InSnTaO6 in P321
functional: r²SCAN
heat of formation: -2.32 eV per atom

Ag2Au3Sn2 in C2/m
functional: r²SCAN
unscreened plasma frequency: 6.05 eV
√⟨v_F²⟩: 9.42 ×10⁵ m/s
product of electrical resistivity ρ and carrier mean free path λ: 13.2 ×10⁻¹⁶ Ω m²
smallest intraband plasma frequency: 5.54 eV
maximum Drude plasma frequency: 6.30 eV
product of bulk resistivity and mean free path (ρ0λ) along the optimal axis: 12.3 ×10⁻¹⁶ Ω m²

SnGe5C2 in Cmm2
functional: r²SCAN
heat of formation: 0.58 eV per atom

TbNi12B6 in R-3m
functional: r²SCAN
density of electronic states at εF: 0.47 per eV per atom

PbFI on PdSe2
functional: HSE06 with r2SCAN's spin-orbit shift
theoretical energy gap of PdSe2: 2.25 eV
theoretical energy gap of PbFI: 2.77 eV

Cs2KVBr6 in Fm-3m, no spin
functional: r²SCAN
remark: doubtful: the average over energy may be far from the value at the Fermi level itself, and can even change the other way
near-Fermi-level density of states (DOS, window half-width ≈ 0.4 eV): 0.830 states/eV per atom

Sr5Nb5O16 in Pmn2_1
functional: r²SCAN
density of electronic states at εF: 0.16 per eV per atom

Rb2AcYTe4 in P2/m
functional: AM05+SOC
remark: doubtful: it includes the strain energy of another functional's geometry
heat of formation: -1.37 eV per atom

Sr2GaWO6 in P2_1/c
functional: r2SCAN+U
convex hull distance ΔE_hull: 28 meV per atom
D_calc: 7.16 g/cm^3

Dion–Jacobson RbLaNb2O7 in P4/mmm
functional: r²SCAN
energy separation between the two highest valence bands: 0.00 eV

TaIr5 in Cmmm, +0.75% biaxial strain in the (001) plane
functional: HSE06
near-Fermi-level density of states (DOS, window half-width ≈ 0.2 eV): 0.390 states/eV per atom
strain-induced change in total energy: 3.277 meV per atom
avg. in-plane stress (+ = tension): 4.710 GPa

Ag2Sc2TiS6 in P-31m
functional: r²SCAN
second-order elastic constant C11: 138 GPa
second-order elastic constant C12: 47.9 GPa
second-order elastic constant C13: 36.6 GPa
second-order elastic constant C33: 103 GPa
second-order elastic constant C44: 6.7 GPa
second-order elastic constant C15: -5.2 GPa